Calculated properties

According to mTASK, rhombohedral C4Si (R3m, no. 160) (-1.2% uniaxial strain along [0001]) has a calculated band gap of 2.1 eV. At the r2SCAN level, a neutral calcium vacancy defect (Vac_Ca) in tetragonal CaNi2As2 (I4/mmm, no. 139) (Ca-rich) shows a formation enthalpy of 3.2 eV. At the r2SCAN level, tetragonal Y2Pd4GaSn3 (P-4m2, no. 115) shows a K0 of 110 GPa. According to HSE06, a chalcopyrite GaAlAs2(110) slab (I-42d, no. 122) (18.0 Å film) has a calculated band gap of 1.5 eV. At the r2SCAN level, triclinic BaSrB2Se5 (P1, no. 1) shows a frequency of the lowest Γ-point optical mode (negative values denote imaginary frequencies) of 43.79 cm⁻¹, an average electronic part of the relative permittivity of 4.378 and a n∞ (orientational average) of 2.092. According to r2SCAN, tetragonal CaLa5S8 (I-4, no. 82) (remark: metallic, and in good metals electrons carry most of the heat) has a Pugh's ratio B/G of 2.13, a longitudinal speed of sound of 4.86 km s⁻¹, a S-wave velocity VS of 2.61 km s⁻¹, a Debye-averaged speed of sound of 2.91 km s⁻¹, a θ_Debye of 302 K and a minimum phonon thermal conductivity of 0.68 W m-1 K-1. According to r2SCAN, trigonal RhSi2O(PO4)3 (P321, no. 150) has an E_hull of 6 meV per atom, a cohesive energy per atom of 5.60 eV atom⁻¹ and a density of 3.05 g/cm³. At the r2SCAN+rVV10 with HSE06 band edges level, a cadmium vacancy defect (Vac_Cd) in rhombohedral Cd4ZnTe5 (R3m, no. 160) (site 3a at 0 0 0.4, in the growth that favours it most) (remark: further charges may be stable) shows a charge-state -1 formation energy (EF at the VB maximum) of 1.76 eV and a charge-state -2 formation energy (EF at the VB maximum) of 2.48 eV. At the r2SCAN+U level, monoclinic Li5FeSi2O8 (C2, no. 5) shows a heat of formation of -2.6 eV atom⁻¹. According to HSE06+SOC, electrons in SrCuNb2O6F (I-4m2) has a Seebeck coefficient α for a doping density of 1e+18/cm³ at 900 K of -638 μV K⁻¹, a Seebeck coefficient α for a doping density of 1e+19/cm³ at 900 K of -445 μV K⁻¹, a Seebeck coefficient α for a doping density of 1e+20/cm³ at 900 K of -247 μV K⁻¹ and a Seebeck coefficient α for a doping density of 1e+21/cm³ at 900 K of -67 μV K⁻¹. According to r2SCAN+SOC, cubic Ca2Sn (remark: The undoped crystal's own electrons and holes change the coefficient by 10 μV/K or more up to 10¹⁸ per cm³ at 600 K and up to 10²⁰ at 900 K, and the second set's often at heavier doping and lower temperature too. Those values, of which some even have their sign reversed, hang on the gap, and on giving electrons and holes the same relaxation time. r2SCAN usually makes a gap too narrow. HSE06 gives these bands a gap of 0.93 eV) has a S (undoped, 600 K) of -531 μV K⁻¹ and a S (undoped, 900 K) of -376 μV K⁻¹. According to r2SCAN, orthorhombic MgPd2Sb2 (Pmmn, no. 59) has an average volume of magnesium atoms by Bader partitioning of 6.3 Å³, an average volume of palladium atoms by Bader partitioning of 21.9 Å³ and an average volume of antimony atoms by Bader partitioning of 26.0 Å³. According to HSE06, trigonal LaHfBiO6 (P312, no. 149) has a frequency of the lowest Γ-point optical mode (negative values denote imaginary frequencies) of 80.86 cm⁻¹. At the r2SCAN+rVV10 level, triclinic C15H19BBr2Fe (P-1, no. 2) shows an electron effective mass along a direction 7° from [100] of 2.1 m0, an electron m* at 7° relative to [011] of 9.7 m0 and an electron m* at 21° relative to [01−1] of 10 m0. According to r2SCAN, monoclinic Y4GaPS2 (P2/m, no. 10) has an Y–P nearest-neighbor distance of 2.80 Å, an Y–S nearest-neighbor distance of 2.81 Å and an Y–Ga nearest-neighbor distance of 2.83 Å. According to OFR2, tetragonal Ca4HgO5 (I4/m, no. 87) (remark: doubtful) has a hole effective mass mh* harmonically averaged over directions of 1.681 m0. According to r2SCAN, an isolated Ba solute atom in A15 V3Si (remark: it replaces Si) has a ΔH_sol at saturation of 4.82 eV and a volume change of 8.8 Å³ per solute atom. At the r2SCAN+rVV10 level, Ba4SnI4 (C2/m) shows an E_hull of 18 meV per atom, a cohesive energy per atom of 3.67 eV atom⁻¹, a density of 4.45 g/cm³ and a formation energy with SOC of -1.638 eV atom⁻¹. At the HSE06 level, substitutional niobium on the hafnium site (Nb_Hf) in NASICON-type NaHf2(AsO4)3 shows a (1+/0) donor level above the valence band of 3.62 eV, a (1+/0) donor level below the conduction band of 2.57 eV, a (0/1−) acceptor level above the valence band of 4.13 eV, a (0/1−) acceptor level below the conduction band of 2.07 eV, a (1−/3−) transition level above the valence band of 4.62 eV and a (1−/3−) transition level below the conduction band of 1.58 eV. At the r2SCAN+rVV10 level, P42/mnm TiO2(110) on P63/mmc GaS(0001), fit 2 shows an interfacial work of separation of 0.261 J m⁻², a shortest interfacial contact distance of 3.04 Å and an interface dipole of -0.131 eV. According to r2SCAN, monoclinic SrBiCuS3 (P21/m, no. 11) has an average second-order on-site IFC of Sr atoms of 65 N/m, an average second-order on-site IFC of Bi atoms of 95 N/m, an average second-order on-site IFC of Cu atoms of 42 N/m and an average second-order on-site IFC of S atoms of 83 N/m. According to HSE06+SOC, an Al0.5625Ga0.4375Sb/AlSb heterostructure grown on InAs(001) has a conduction band offset of the second layer with respect to the first layer of -0.005 eV, a valence band offset of the first layer with respect to the second layer of 0.201 eV, a calculated band gap Eg of the first layer of 1.224 eV and a calculated band gap Eg of the second layer of 1.419 eV. According to r2SCAN+rVV10, Fm-3m Ag(111) on Fddd Ag2SO4(001) (remark: this method failed a lab check: work of separation) has an interfacial work of separation of 1.14 J m⁻². At the r2SCAN level, orthorhombic La4InSn3 (Pmm2, no. 25) shows an EFG Vzz (In) of -11.3 ×10²¹ V/m², a (Vxx − Vyy)/Vzz at the In site of 0.78, a magnitude of e²qQ/h at the In site of 210 MHz and a highest In NQR frequency of 33.3 MHz.